First-principles data

LaVO₃ (lanthanum vanadium trioxide) (Imma, orthorhombic); GW (G₀W₀@r2SCAN); quasiparticle weight at valence top: 0.63; quasiparticle weight at conduction bottom: 0.63
stannite-type copper iron tin selenide; GW (G₀W₀@r2SCAN); quasiparticle weight at valence top: 0.59; quasiparticle weight at conduction bottom: 0.71
CaMnSi (P4/nmm); GW (G₀W₀@HSE06); quasiparticle weight at valence top: 0.72; quasiparticle weight at conduction bottom: 0.75
CdAg₂GeTeSe₃ (Cm, monoclinic); GW (G₀W₀@HSE06); quasiparticle weight at valence top: 0.75; quasiparticle weight at conduction bottom: 0.77